First-principles data

| compound | symmetry | theory | remark | result |
|---|---|---|---|---|
| BeGa2P2Se | Pmn2_1, No. 31 | HSE06 hybrid DFT | - | net moment per formula unit 0.00 μB |
| URhSn5 | P4/mmm, No. 123 | HSEsol | another spin order may be lower | total magnetic moment 2.51 μB per formula unit |